formula, symmetry, functional, result
Mg3HgSe4, P-43m, r2SCAN, lowest zone-center optical phonon frequency (negative if imaginary) 40.86 cm⁻¹; direction-averaged CLTE at 300 K 5.238 ×10⁻⁶ K⁻¹; average Grüneisen parameter at 300 K 0.551; heat capacity Cp at 300 K 186.64 J/(mol K); 298.15 K entropy 292.00 J/(mol K)
CdAlAsSe, R3m, PBEsol, lowest zone-center optical phonon frequency (negative if imaginary) 47.43 cm⁻¹; direction-averaged CLTE at 300 K 4.595 ×10⁻⁶ K⁻¹; average Grüneisen parameter at 300 K 0.554; heat capacity Cp at 300 K 92.72 J/(mol K); 298.15 K entropy 139.80 J/(mol K)
MgZrIrIn, F-43m, r2SCAN, lowest zone-center optical phonon frequency (negative if imaginary) 128.5 cm⁻¹; direction-averaged CLTE at 300 K 10.02 ×10⁻⁶ K⁻¹; average Grüneisen parameter at 300 K 1.963; heat capacity Cp at 300 K 95.04 J/(mol K); 298.15 K entropy 134.88 J/(mol K)
In5P2As2Sb, Imm2, r2SCAN, lowest zone-center optical phonon frequency (negative if imaginary) 37.80 cm⁻¹; direction-averaged CLTE at 300 K 4.490 ×10⁻⁶ K⁻¹; average Grüneisen parameter at 300 K 0.574; heat capacity Cp at 300 K 234.8 J/(mol K); 298.15 K entropy 375.9 J/(mol K)
PtCu, Pmmn, PET-OMAD-S (machine-learned potential), lowest zone-center optical phonon frequency (negative if imaginary) 94.28 cm⁻¹; direction-averaged CLTE at 300 K 12.41 ×10⁻⁶ K⁻¹; average Grüneisen parameter at 300 K 2.586; heat capacity Cp at 300 K 49.24 J/(mol K); 298.15 K entropy 74.30 J/(mol K)
Cu2Al3, P-3m1, PET-OMAD-S (machine-learned potential), lowest zone-center optical phonon frequency (negative if imaginary) 127.8 cm⁻¹; direction-averaged CLTE at 300 K 17.19 ×10⁻⁶ K⁻¹; linear thermal expansivity normal to the c-axis at 300 K 19.01 ×10⁻⁶ K⁻¹; linear thermal expansion coefficient parallel to the c axis at 300 K 13.55 ×10⁻⁶ K⁻¹; average Grüneisen parameter at 300 K 2.107; heat capacity Cp at 300 K 116.80 J/(mol K)
SnPb2SiO8, C2/m, r2SCAN, lowest zone-center optical phonon frequency (negative if imaginary) 68.94 cm⁻¹; direction-averaged CLTE at 300 K 5.492 ×10⁻⁶ K⁻¹; average Grüneisen parameter at 300 K 1.104; heat capacity Cp at 300 K 225.0 J/(mol K); 298.15 K entropy 223.9 J/(mol K)
Y6Al2C, Fm-3m, PET-OMAD-S (machine-learned potential), lowest zone-center optical phonon frequency (negative if imaginary) 36.55 cm⁻¹; direction-averaged CLTE at 300 K 9.686 ×10⁻⁶ K⁻¹; average Grüneisen parameter at 300 K 1.060; heat capacity Cp at 300 K 209.88 J/(mol K); 298.15 K entropy 306.63 J/(mol K)